| Formula | Symmetry | Method | Result |
|---|---|---|---|
| CrRh | Cmmm | r²SCAN | (ρλ)_max (worst transport axis) 17.8 ×10⁻¹⁶ Ω m² |
| monoclinic Cr2Fe2TiZr | No. 8 | r²SCAN | (ρλ)_max (worst transport axis) 410 ×10⁻¹⁶ Ω m² |
| Sr2Pd4Zn3Ga | P-4m2 | r²SCAN | (ρλ)_max (worst transport axis) 26.9 ×10⁻¹⁶ Ω m² |
| monoclinic La6SbTe5 | No. 12 | r2SCAN+rVV10 | (ρλ)_max (worst transport axis) 18.1 ×10⁻¹⁶ Ω m² |
| Ca8Mg2Ag | C2/m | r²SCAN | (ρλ)_max (worst transport axis) 19.1 ×10⁻¹⁶ Ω m² |
| tetragonal GaP2Ta5 | No. 140 | r²SCAN | (ρλ)_max (worst transport axis) 14.9 ×10⁻¹⁶ Ω m² |
| orthorhombic AgBi3O6 | No. 36 | r²SCAN | (ρλ)_max (worst transport axis) 411 ×10⁻¹⁶ Ω m² |
| Ta3NiRu2 | Cmmm | r²SCAN | (ρλ)_max (worst transport axis) 35.4 ×10⁻¹⁶ Ω m² |
| orthorhombic As4ScY3 | No. 65 | r²SCAN | (ρλ)_max (worst transport axis) 102 ×10⁻¹⁶ Ω m² |
| tetragonal As4MnNi3Sr2 | No. 115 | r²SCAN | (ρλ)_max (worst transport axis) 51.1 ×10⁻¹⁶ Ω m²; spin polarization of the current 30 % |
| orthorhombic AuGa4IrY2 | No. 38 | r²SCAN | (ρλ)_max (worst transport axis) 29.1 ×10⁻¹⁶ Ω m² |
| CrMn2Rh | P4/mmm | r²SCAN | (ρλ)_max (worst transport axis) 25.3 ×10⁻¹⁶ Ω m²; spin polarization of the current 25 % |
| hexagonal CuGdGe | No. 194 | r²SCAN | (ρλ)_max (worst transport axis) 195 ×10⁻¹⁶ Ω m² |
| orthorhombic Bi2CaF11 | No. 72 | r²SCAN | (ρλ)_max (worst transport axis) 423 ×10⁻¹⁶ Ω m² |
| trigonal Sb2SeY3 | No. 164 | r2SCAN+rVV10 | (ρλ)_max (worst transport axis) 37.2 ×10⁻¹⁶ Ω m² |
| orthorhombic CPTi3 | No. 63 | r²SCAN | (ρλ)_max (worst transport axis) 28.7 ×10⁻¹⁶ Ω m² |
| NbGe2 | P6422 | r²SCAN | (ρλ)_max (worst transport axis) 18.1 ×10⁻¹⁶ Ω m² |
| tetragonal Pd12SbSc3 | No. 123 | r²SCAN | (ρλ)_max (worst transport axis) 30.3 ×10⁻¹⁶ Ω m² |
| monoclinic Al2Ca5Sn5 | No. 12 | r²SCAN | (ρλ)_max (worst transport axis) 114 ×10⁻¹⁶ Ω m² |
| FeIr5 | P4/mmm | r²SCAN | (ρλ)_max (worst transport axis) 11.4 ×10⁻¹⁶ Ω m² |
| Mg4PdGa | I422 | r²SCAN | (ρλ)_max (worst transport axis) 14.9 ×10⁻¹⁶ Ω m² |
| Sc3TaIr4 | I4/mmm | r²SCAN | (ρλ)_max (worst transport axis) 55.9 ×10⁻¹⁶ Ω m² |
| rhombohedral Rh8SrY3 | No. 160 | r²SCAN | (ρλ)_max (worst transport axis) 17.0 ×10⁻¹⁶ Ω m² |
| monoclinic Ca6In3Pd | No. 11 | r²SCAN | (ρλ)_max (worst transport axis) 93.3 ×10⁻¹⁶ Ω m² |